Calculated properties

We ran r²SCAN+U on AlFe<sub>2</sub>O<sub>6</sub>Ti (P1, no. 1) and found that its unit cell volume is 198.4 Å³ and its number of formula units Z is 2.
When Sr$_{2}$CuO$_{3}$ (Immm, orthorhombic) is calculated with PBE, the cell volume V is 178.4 Å³ and the number of atoms in the cell is 12.
We ran r²SCAN on MnFe6Co (R-3m) and found that its conventional cell volume (hexagonal axes) is 287.5 Å³, its number of formula units Z is 3 and its volume per atom is 11.98 Å³.
We ran r²SCAN+rVV10 on BaSn3S4 (R3) and found that its cell volume (hexagonal axes) is 685.4 Å³ and its number of formula units Z is 3.
We ran MS-PBEl on HfAgNiCu (Pmmm, orthorhombic) and found that its unit cell volume is 59.48 Å³, its number of atoms in the cell is 4 and its volume per atom is 14.87 Å³.
We ran HSE06+D3 on LaNiC$_{2}$ (Amm2, orthorhombic) and found that its unit-cell volume (Z = 2) is 106.4 Å³ and its volume per atom is 13.30 Å³.
We ran r²SCAN on La2Zr2O5Se2 (I4/mmm) and found that its unit cell volume (Z = 2) is 413.8 Å³.
When galena (PbS) (Fm-3m) is calculated with r²SCAN, the cell volume (8 atoms) is 213.7 Å³.
We ran r²SCAN on ordered InP$_{0.75}$Sb$_{0.25}$ (R3m, rhombohedral) and found that its unit cell volume (hexagonal axes) is 671.0 Å³, its number of atoms in the cell is 24 and its volume per atom is 27.96 Å³.
We ran PBEsol on TiCo$_{3}$Al$_{2}$ (P4/mmm, tetragonal) and found that its unit cell volume is 70.97 Å³, its number of atoms in the cell is 6 and its volume per atom is 11.83 Å³.
We ran HISS+SOC on tetragonal ZrOS (P4/nmm, tetragonal) and found that its volume of the unit cell (Z = 2) is 80.97 Å³.
We ran MACE-MPA-0 (machine-learned potential) on Cu$_{7}$Si (Fm$\bar{3}$m, cubic) and found that its unit cell volume is 381.6 Å³, its number of formula units Z is 4 and its volume per atom is 11.92 Å³.
When SrAgBi (I41md) is calculated with MACE-MPA-0 (machine-learned potential), the volume of the unit cell (Z = 4) is 385.7 Å³.
When ordered BaSi$_{1.5}$Ge$_{0.5}$ (Imm2, orthorhombic) is calculated with PBEsol, the unit cell volume (12 atoms) is 305.4 Å³.
We ran HSE06 on TaV$_{2}$C (Cmcm, orthorhombic) and found that its unit cell volume (16 atoms) is 186.4 Å³.
We ran r²SCAN0 on NaInZrSe3 (P21/m) and found that its unit cell volume is 313.4 Å³, its number of formula units Z is 2 and its volume per atom is 26.11 Å³.
When MgS (Pmmn, orthorhombic) is calculated with PBEsol, the cell volume V is 292.2 Å³ and the number of atoms in the cell is 12.
When K$_{2}$RbBiF$_{6}$ (R3, rhombohedral) is calculated with vdW-DF-cx, the volume of the unit cell (hexagonal axes, Z = 3) is 610.3 Å³.
We ran LDA on hexagonal LiO and found that its volume of the unit cell is 61.58 Å³, its number of atoms in the cell is 8 and its volume per atom is 7.698 Å³.
When Ca$_{4}$Fe$_{3}$TaO$_{12}$ (P$\bar{1}$, triclinic) is calculated with r²SCAN+U, the conventional cell volume (Z = 1) is 224.6 Å³ and the volume per atom is 11.23 Å³.
When AlMoO$_{3}$ (Cm, monoclinic) is calculated with HSE06, the unit cell volume (10 atoms) is 102.8 Å³ and the volume per atom is 10.28 Å³.
We ran r²SCAN on BaSrTa$_{2}$N$_{2}$O$_{4}$ (I4mm, tetragonal) and found that its unit cell volume (20 atoms) is 277.6 Å³ and its volume per atom is 13.88 Å³.
When RbCrV$_{2}$O$_{7}$ (P2/c, monoclinic) is calculated with r²SCAN, the cell volume (22 atoms) is 275.2 Å³.
When TiZr$_{2}$Ru (I4/mmm, tetragonal) is calculated with GAM, the unit cell volume (16 atoms) is 303.3 Å³ and the volume per atom is 18.96 Å³.